Calculated properties

Calculations on Pt2S3 (platinum sesquisulfide) (R-3m) with r2SCAN+D4 yield a total spin moment of 0.00 μB/formula unit.

With BEEF-vdW, we obtain for 9R-barium ruthenate (remark: in its own antiferromagnetic order) a total spin moment of 0.00 μB/formula unit.

With GGA-PBEsol, we obtain for ZnSc2Te5 (P3m1) a total spin moment of 0.00 μB/formula unit.

With r²SCAN, we obtain for Fe4Zn5 (I4/mmm) a total spin moment of 10.57 μB/formula unit.